Calculated properties

Cu2Te3 (C2/m, monoclinic)
functional: HSE06
calculated E_g: 0.00 eV

PuCuBa2O6 (I4/m, tetragonal)
functional: r2SCAN shifted to the HSE06 gap
refractive index in the long-wavelength limit: 2.25
high-frequency dielectric constant: 5.07
refractive index at a wavelength of 589 nm: 2.36
static electronic birefringence: 0.108
optical anisotropy Δn (589 nm): 0.170
Abbe's number: 14

4H-ZnS, at 5 GPa
functional: evGW@r2SCAN
calculated E_g: 4.33 eV
experimental value: ZnS (4H, P63mc) at ambient pressure: band gap = 3.85 eV

SnAg2Te3 (Cmc21, orthorhombic), p-type carriers
functional: HSE06 + SOC
absolute Seebeck coefficient S(T = 900 K) at doping level N = 1e+18 cm⁻³: -51 μV/K
absolute Seebeck coefficient S(T = 900 K) at doping level N = 1e+19 cm⁻³: 296 μV/K
absolute Seebeck coefficient S(T = 900 K) at doping level N = 1e+20 cm⁻³: 220 μV/K
absolute Seebeck coefficient S(T = 900 K) at doping level N = 1e+21 cm⁻³: 81 μV/K

Ga4Sc2Sr (Immm, orthorhombic)
functional: r2SCAN
11 component of the elastic stiffness tensor in Voigt notation: 64.6 GPa
12 component of the elastic stiffness tensor in Voigt notation: 52.9 GPa
13 component of the elastic stiffness tensor in Voigt notation: 52.4 GPa
22 component of the elastic stiffness tensor in Voigt notation: 131 GPa
23 component of the elastic stiffness tensor in Voigt notation: 27.2 GPa
33 component of the elastic stiffness tensor in Voigt notation: 139 GPa

V2NpO6 (C2/m, monoclinic)
functional: r2SCAN+U
formation energy: -2.85 eV per atom

IrSb2 (Fm-3m)
functional: LDA
average volume per atom: 22.0 Å³ per atom

MgPdAgZn (F-43m)
functional: r2SCAN
average volume per atom: 15.6 Å³ per atom